First-principles data

1. AgCoO₃ (space group P1̄): r²SCAN+U density-of-states mass of conduction electrons 4.6 m0, effective density of states at the conduction band edge at 300 K 2.4e+20 cm⁻³, ΔE to next CB 0.52 eV, effective mass of holes 2.3 m0, hole DOS mass mdh 3.5 m0, effective DOS Nv (T = 300 K) 1.7e+20 cm⁻³
2. La₅Sn₂Si (space group Pbam): DFT-r2SCAN B0 48 GPa
3. Mn₃FeAl₄ (space group P4/mmm), under biaxial strain of +3% in the (110) plane: v2-sregTM density of electronic states g(E) within roughly 0.2 eV on either side of the Fermi level 0.701 states/eV per atom, spin polarization near EF -29.86 %, max. atomic spin moment ms 2.291 μ_B
4. Ca₁₁Mn₂N₁₀ (space group Cm): DFT-r2SCAN effective hole mass parallel to a 3.1 m0, b-axis hole effective mass 4.0 m0
5. Ga₂O₃, migration of the In_Ga–Va_Ga pair, β-phase, triply negative: RPA+ on HSE06's orbitals (remark: The r2SCAN search in the smaller supercell gave a path whose top lies 0.4 eV above this path's highest saddle in that same cell; this method missed its lab check) migration barrier along [0 1 0] 1.86 eV
6. beta-CdP₂ (space group P4₃2₁2): DFT-r2SCAN hole effective mass mh* in the (001) plane 1.3 m0, hole mass parallel to the c-axis 0.63 m0
7. Rb₅NpO₆ (space group C2/m): DFT-r2SCAN mean Bader effective charge QB of Rb 0.83 e, mean Bader effective charge QB of Np 2.86 e, mean Bader effective charge QB of O -1.17 e
8. Y2Ni7P4 (space group Pmn21): DFT-r2SCAN plasma frequency 2.03 eV, root-mean-square Fermi velocity 1.93 ×10⁵ m/s, resistivity–mean free path product (ρλ) 25.3 ×10⁻¹⁶ Ω m², minimum plasma energy ħω_p 1.78 eV, largest principal plasma frequency 2.28 eV, product of resistivity and electron mean free path along the most favourable axis 19.7 ×10⁻¹⁶ Ω m²
9. Ba₂P₂TeO₉ (space group P1̄), vacant O site (Va_O), 2i position, fractional coordinates 0.47, 0.7, 0.81: r²SCAN with HSE06 band edges (remark: further charges may be stable) zero-phonon transition energy for hole capture by the q = 0 defect 2.59 eV, crossing-point barrier for nonradiative multiphonon hole capture by the center in charge state 0 0.03 eV
10. Au₂O(SeO₃)₂ (space group Pba2), Ni substitutional on Au (Ni_Au): r²SCAN+rVV10 with HSE06 band edges zero-phonon transition energy for hole capture by the q = -1 defect 1.91 eV, lattice reorganization energy λ (h⁺ capture, initial q = -1) 0.19 eV, average vibrational quantum for hole capture by a center of charge -1 80 meV, crossing-point barrier for nonradiative multiphonon hole capture by the center in charge state -1 3.95 eV, PL peak position for radiative hole capture by the -1 charge state 1.72 eV, photoluminescence linewidth at 300 K for recombination of a valence-band hole with the defect in charge state -1 0.30 eV
11. InNbO₄ (space group P2/c), Re substitutional on Nb (Re_Nb), substituted fraction x = 1/4: DFT-r2SCAN net spin magnetic moment per cell 2 μ_B, max. atomic spin moment ms 1.012 μ_B
12. Mg₂ZrCrC₂N₂ (space group P6₃/mmc), double counting: fixed, bands: pbesol, kelvin: 600: PBEsol+DMFT at 600 K with a fixed double counting minimum of the magnetic-ion character at the VBM and at the CBM (DMFT, 0 if gapless or if the gap is set by a wide band) 0.00 %
13. Cd2ZnSe3 (space group Cmc21): DFT-HSE06 magnetization M 0.00 Bohr magnetons per atom
14. B₄PAsSb₂ (space group Amm2), under biaxial strain of +1.5% in the (010) plane: PET-MAD-S 1.6+D3(BJ) (machine-learned potential) direction-averaged lattice contribution to the thermal conductivity at 300 K 130.3 W m⁻¹ K⁻¹, mean κ_lat of the monoisotopic crystal at T = 300 K 151.1 W m⁻¹ K⁻¹
15. Ga₂Te₅ (space group I4/m): DFT-PBEsol frequency of the lowest Γ-point optical mode (negative values denote imaginary frequencies) 59.85 cm⁻¹, direction-averaged lattice contribution to the thermal conductivity at 300 K 2.505 W m⁻¹ K⁻¹, lattice thermal conductivity perpendicular to the c axis at 300 K 2.221 W m⁻¹ K⁻¹, lattice thermal conductivity κL along c at 300 K 3.073 W m⁻¹ K⁻¹, mean κ_lat of the monoisotopic crystal at T = 300 K 2.550 W m⁻¹ K⁻¹
16. MgPt₂AuO₆ (space group Cmmm): DFT-r2SCAN (remark: metallic, and in good metals electrons carry most of the heat) Pugh's ductility index (B/G) 3.57, vl 5.14 km/s, vt 2.32 km/s, mean sound speed 2.62 km/s, T_Debye 344 K, minimum phonon thermal conductivity 1.1 W m⁻¹ K⁻¹